DFT results

According to r²SCAN, TaNb2Sn [P4_2/mmc] has an energy above hull of 0.0 meV/atom, a cohesive energy of 6.20 eV/atom, a states at Fermi level of 1.07 per eV per atom, an unenhanced Sommerfeld coefficient of 10.12 mJ/(mol K²), a density of 10.83 g/cm³ and a formation energy with spin-orbit coupling of -0.186 eV/atom.